DFT results

Q: What does r2SCAN meta-GGA give for the Ti-Ir-Au-Al compound Ti2IrAuAl2 (space group #187)?
A: The total magnetic moment per atom is 0.0 μB per atom.

Q: What does r2SCAN meta-GGA give for Sr3CaAl2Ir2SbAsO6 (space group #7)?
A: The total magnetic moment per atom is 0.0 μB per atom.

Q: What does r2SCAN meta-GGA give for CaMgRh2O5 (space group P2/m)?
A: The total magnetic moment per atom is 0.0 μB per atom.

Task: estimate the r2SCAN+U result for BaLaNiNbO6 (space group #11).
Answer: total magnetic moment per atom 0.0 μB per atom

Q: What does rev-vdW-DF2 give for scandium iron telluride (Sc5FeTe6) (space group #162)?
A: The total magnetic moment per atom is 0.2 μB per atom.

Q: What does r2SCAN+rVV10 give for calcium lanthanum uranium sulfide (Ca2LaUS6) (space group #146)?
A: The total magnetic moment per atom is 0.0 μB per atom.

Task: estimate the DFT-LDA result for the Ti-Mo-Cu compound Ti4MoCu3 (space group #123).
Answer: total magnetic moment per atom 0.1 μB per atom

Q: What does TPSS give for titanium arsenide (TiAs) (space group #187) (-3% biaxial strain in the (0001) plane, other dimensions held)?
A: The total magnetic moment per atom is 0.4 μB per atom.

Q: What does r2SCAN meta-GGA give for the Y-Cr-Mn compound YCr2Mn10 (space group #63)?
A: The total magnetic moment per atom is 1.2 μB per atom.

Task: estimate the r2SCAN meta-GGA result for yttrium oxide (Y2O3) (space group #60).
Answer: total magnetic moment per atom 0.0 μB per atom

Task: estimate the r2SCAN+rVV10 result for ZrIr4S8 (space group P-3m1).
Answer: total magnetic moment per atom 0.0 μB per atom

Q: What does r2SCAN meta-GGA give for the Pu-Sn compound PuSn3 (space group #221) (remark: not the ground state)?
A: The total magnetic moment per atom is 1.4 μB per atom.